Calculated properties

We ran r²SCAN+rVV10 on Vac_Cl× in thallium tetrachloroaurate (TlAuCl4) (#15) and found that its change of the net moment by a vacancy is 1 μB. When Vac_Ni× in Pd15Ni6Tc23 (#6) is calculated with r²SCAN, the change of the net moment by a vacancy is 0.00 μB. When Vac_O× in BiAlB2O6 (#148) is calculated with r²SCAN, the change of the net moment by a vacancy is 0.00 μB. We ran r²SCAN+rVV10 on Vac_Ag× in SnCdAg2Te2Se2 (#5) and found that its change of the net moment by a vacancy is 0.00 μB. We ran r²SCAN+rVV10 on Vac_Hf× in HfAgCsSe3 (#63) and found that its change of the net moment by a vacancy is 0.00 μB. We ran r²SCAN+U on Vac_O× in MnSr2SbO6 (#87) and found that its change of the net moment by a vacancy is 0.00 μB. When a neutral W vacancy in double perovskite Ba2MnWO6 (Fm-3m) is calculated with r²SCAN+U, the change of the net moment by a vacancy is 0.00 μB. When Vac_O× in TaNiO4 (#109) is calculated with r²SCAN+U, the change of the net moment by a vacancy is 2 μB. When Vac_Ce× in zircon-type cerium(IV) silicate is calculated with r²SCAN, the change of the net moment by a vacancy is 2 μB. When Vac_Sc× in ordered Sc9Co4Ga2Ge0.5Si0.5 (#123) is calculated with r²SCAN, the change of the net moment by a vacancy is -2.76 μB. When Vac_O× in β-thulium disilicate is calculated with HSE06 (remark: 4f moments left out), the change of the net moment by a vacancy is 0.00 μB. When a neutral Zr vacancy in Zr8Rh7Bi8 (F-43m) is calculated with r²SCAN, the change of the net moment by a vacancy is 0.00 μB. When Vac_N× in TiHfCN (#160) is calculated with r²SCAN, the change of the net moment by a vacancy is 0.00 μB.